{"compound": "Ba4ZnO (barium zinc oxide)", "space_group": "Cmcm, orthorhombic", "method": "DFT (r2SCAN)", "volume of the unit cell [Å³]": 1077, "number of atoms in the cell": 24}
{"compound": "NbP2 (niobium phosphide)", "space_group": "C2/m, monoclinic", "method": "hybrid DFT (HSE06)", "volume of the unit cell (12 atoms) [Å³]": 188.7, "volume per atom [Å³]": 15.73}
{"compound": "W-Ta compound W2Ta", "space_group": "Cmmm, orthorhombic", "method": "PET-OMat-S (machine-learned potential)", "volume of the unit cell (12 atoms) [Å³]": 201.1}
{"compound": "Nb", "space_group": "Im-3m", "method": "vdW-DF-cx", "volume of the unit cell [Å³]": 35.24, "number of atoms in the cell": 2, "volume per atom [Å³]": 17.62}
{"compound": "InAl3SbAs3", "space_group": "P1", "method": "PET-OMat-S (machine-learned potential)", "volume of the unit cell [Å³]": 424.4, "number of formula units Z": 2, "volume per atom [Å³]": 26.53}
{"compound": "Y2Zr4Al3N3 (yttrium zirconium aluminum nitride)", "space_group": "C2/c, monoclinic", "method": "DFT (r2SCAN)", "volume of the unit cell [Å³]": 832.3, "number of formula units Z": 4}
{"compound": "cubic SZn", "method": "DFT-LDA", "volume of the unit cell (8 atoms) [Å³]": 151.6}
{"compound": "CdMgSe3TeZn2", "space_group": "Pm, monoclinic", "method": "DFT (r2SCAN)", "volume of the unit cell [Å³]": 425.5, "number of formula units Z": 2}
{"compound": "Na2HgO2 (sodium mercury oxide)", "space_group": "I4/mmm, tetragonal", "method": "DFT (PBE)", "volume of the unit cell (10 atoms) [Å³]": 161.9}
{"compound": "Co4Rh5Zn", "space_group": "P4/mmm", "method": "DFT (r2SCAN)", "volume of the unit cell (10 atoms) [Å³]": 128.9}
{"compound": "LaAuSe2 (lanthanum gold selenide)", "space_group": "Pnnm, orthorhombic", "method": "DFT (PBEsol)", "volume of the unit cell (8 atoms) [Å³]": 218.0}
{"compound": "RhTiCl6 (rhodium titanium chloride)", "space_group": "C2, monoclinic", "method": "r2SCAN+U", "volume of the unit cell (32 atoms) [Å³]": 768.0, "volume per atom [Å³]": 24.00}
{"compound": "BiCa2MgSb", "space_group": "Cmc2_1, orthorhombic", "method": "DFT (r2SCAN)", "volume of the unit cell [Å³]": 614.2, "number of formula units Z": 4, "volume per atom [Å³]": 30.71}
{"compound": "Hf8C3N2", "space_group": "R-3m", "method": "DFT (r2SCAN)", "volume of the unit cell (hexagonal axes, Z = 3) [Å³]": 574.9}
{"compound": "Ba2AgAu4Sb3 (barium silver gold antimonide)", "space_group": "P-4m2, tetragonal", "method": "rev-vdW-DF2", "volume of the unit cell [Å³]": 267.1, "number of atoms in the cell": 10, "volume per atom [Å³]": 26.71}
{"compound": "U-Pd-Sn compound UPdSn", "space_group": "P6_3/mmc, hexagonal", "method": "PET-OMat-S (machine-learned potential)", "volume of the unit cell [Å³]": 125.6, "number of atoms in the cell": 6}
{"compound": "MnS2 (manganese sulfide)", "space_group": "P6_3mc, hexagonal", "method": "r2SCAN+rVV10", "volume of the unit cell [Å³]": 109.7, "number of formula units Z": 2}
{"compound": "Sr2LaZnTe2", "space_group": "P-3m1", "method": "DFT (r2SCAN)", "volume of the unit cell [Å³]": 214.4, "number of atoms in the cell": 6, "volume per atom [Å³]": 35.74}
{"compound": "ordered Ba0.5Sr0.5S2", "space_group": "C2, monoclinic", "method": "r2SCAN+rVV10", "volume of the unit cell (12 atoms) [Å³]": 325.8}
{"compound": "AuHg3SO", "space_group": "Pmm2", "method": "PBE+D3(BJ)", "volume of the unit cell [Å³]": 258.2, "number of formula units Z": 2}
{"compound": "GaSb2O4Br", "space_group": "P4/mmm", "method": "DFT (r2SCAN)", "volume of the unit cell (Z = 1) [Å³]": 119.3, "volume per atom [Å³]": 14.91}
{"compound": "Mg6PtCu2", "space_group": "Immm", "method": "DFT (r2SCAN)", "volume of the unit cell (Z = 4) [Å³]": 637.2}
{"compound": "CLiN", "space_group": "I4mm, tetragonal", "method": "DFT (r2SCAN)", "volume of the unit cell (Z = 2) [Å³]": 78.60}
{"compound": "MoS7SeW3", "space_group": "P3m1, trigonal", "method": "GFN1-xTB (tight binding)", "volume of the unit cell [Å³]": 208.2, "number of formula units Z": 1, "volume per atom [Å³]": 17.35}
{"compound": "CrFeSb2", "space_group": "P-3m1", "method": "DFT (PBEsol)", "volume of the unit cell [Å³]": 71.01, "number of atoms in the cell": 4}
{"compound": "SbS2H", "space_group": "R3m", "method": "HSE06+D3(BJ)", "volume of the unit cell (hexagonal axes, Z = 3) [Å³]": 179.6}
{"compound": "PdGa6", "space_group": "Cmcm", "method": "DFT (r2SCAN)", "volume of the unit cell (28 atoms) [Å³]": 491.4}
{"compound": "Cd8S2Se3Te3", "space_group": "Pm", "method": "DFT (PBEsol)", "volume of the unit cell (16 atoms) [Å³]": 464.7}
{"compound": "La-Ni-Sn compound La2Ni3Sn", "space_group": "P-6m2, hexagonal", "method": "DFT-LDA", "volume of the unit cell (6 atoms) [Å³]": 122.2, "volume per atom [Å³]": 20.36}
{"compound": "Sr4UN4 (strontium uranium nitride)", "space_group": "C2/m, monoclinic", "method": "r2SCAN+rVV10", "volume of the unit cell (18 atoms) [Å³]": 406.4}
{"compound": "Hf2ZrCN2", "space_group": "Immm", "method": "r2SCAN+SOC", "volume of the unit cell [Å³]": 144.6, "number of formula units Z": 2}
{"compound": "LaPdPtIn", "space_group": "P-3m1", "method": "DFT (r2SCAN)", "volume of the unit cell (8 atoms) [Å³]": 176.7}